a search for surface states (r²SCAN) predicts that BeTe (space group F-43m) has a calculated energy depth to which empty surface states extend into the bandgap of 0.37 eV, a calculated in-gap extent of occupied surface states above the bulk VBM of 0.00 eV and a calculated portion of the bandgap spanned by surface states of 0.37 eV.

a search for surface states (r²SCAN+rVV10) predicts that CuCd2GaTe4 (space group I-42m) (remark: may differ on a face or cut of like energy) has a calculated energy depth to which empty surface states extend into the bandgap of 0.00 eV, a calculated in-gap extent of occupied surface states above the bulk VBM of 0.00 eV and a calculated portion of the bandgap spanned by surface states of 0.00 eV.